Simulation summary

orthorhombic Mg2S8Tm5 (space group Immm); r²SCAN; photon-energy span of the optically clear window above the lowest-lying plasmon mode 0.00 eV; spectral width of the hyperbolic region 0.06 eV; C* value in CIELAB colour space 19; CIE L* 38; a* 19; yellowness (b*) 2
trigonal Lu2N3Zr (space group P-3m1); r²SCAN; photon-energy span of the optically clear window above the lowest-lying plasmon mode 0.42 eV; spectral width of the hyperbolic region 0.16 eV; C* value in CIELAB colour space 30; CIE L* 42; a* 26; yellowness (b*) -14
orthorhombic Bi3Na4 (space group Immm); r²SCAN; photon-energy span of the optically clear window above the lowest-lying plasmon mode 0.01 eV; spectral width of the hyperbolic region 2.37 eV; C* value in CIELAB colour space 5; CIE L* 81; a* 1; yellowness (b*) -5